Calculated properties

1. PuRu2Sn (Fm-3m): r2SCAN meta-GGA cohesive energy 5.06 eV/atom, density 13.08 g/cc, DFT+SOC formation energy -0.344 eV/atom
2. LaCeZn2As2O2 (P4mm): r2SCAN meta-GGA cohesive energy 4.83 eV/atom, density 6.56 g/cc
3. Ca8MgAg2 (Immm): r2SCAN meta-GGA cohesive energy 2.28 eV/atom, density 2.37 g/cc
4. NaNpI6 (R-3): r2SCAN+rVV10 cohesive energy 2.82 eV/atom, density 5.17 g/cc, DFT+SOC formation energy -0.985 eV/atom
5. K2Li2PuSe4 (C2/m): r2SCAN+rVV10 cohesive energy 3.72 eV/atom, density 4.70 g/cc, DFT+SOC formation energy -1.557 eV/atom
6. COTe (R3m): AFQMC cohesive energy 4.319 eV/atom
7. CaLaN (P3m1): r2SCAN+rVV10 cohesive energy 4.70 eV/atom, density 3.75 g/cc
8. Y2In3NpTe6 (C2/m): r2SCAN+rVV10 cohesive energy 4.11 eV/atom, density 6.24 g/cc, DFT+SOC formation energy -1.040 eV/atom
9. V2Si2O7 (C2/c): r2SCAN meta-GGA cohesive energy 6.29 eV/atom
10. PbOs2O2Cl6 (Immm): r2SCAN+rVV10 cohesive energy 4.11 eV/atom, density 6.22 g/cc
11. Ag3NpI2Cl6 (C2/m): r2SCAN+rVV10 cohesive energy 3.24 eV/atom, density 5.11 g/cc, DFT+SOC formation energy -1.145 eV/atom
12. Cs4Y3NpTe8 (R-3m): r2SCAN+rVV10 cohesive energy 4.18 eV/atom, density 5.41 g/cc, DFT+SOC formation energy -1.592 eV/atom
13. Ca2InSbO6 (C2/m): AFQMC cohesive energy 4.960 eV/atom
14. Ba8Sr2Ag (C2/m): r2SCAN meta-GGA cohesive energy 2.13 eV/atom, density 3.42 g/cc
15. BaSr15Ca4 (P4/mmm): r2SCAN meta-GGA cohesive energy 1.85 eV/atom, density 2.45 g/cc
16. Ba12Zn6In (Im-3): r2SCAN meta-GGA cohesive energy 2.03 eV/atom, density 4.41 g/cc